First-principles data

r2SCAN+rVV10 run on Y2GaBi (Cmcm) finished: unscreened free-carrier plasma energy ħω_p = 2.28 eV, minimum unscreened ħω_p over polarizations = 1.37 eV, lowest plasmon frequency = 14.11 eV, solar absorptance αs (opaque) = 55 %, visible light transmittance of a 10 nm film = 30 %, spectral width of the hyperbolic regime = 0.00 eV
HSE run on CaHfO3 (R3c) finished: calculated smallest direct band-gap energy Eg,dir = 6.43 eV, mass per unit volume = 6.79 g/cc, energy relative to the most stable decomposition products = 12 meV/atom